According to DFT-r2SCAN, Y2CuAuO4 (P-6m2) (at 600 kelvin) has a third-order anharmonic force in classically sampled thermal configurations as a percent of the harmonic force of 27, a percentage share of four-phonon interactions in the scattering of heat-conducting phonons of 22 and a coherence contribution to lattice thermal conductivity in percent of 5.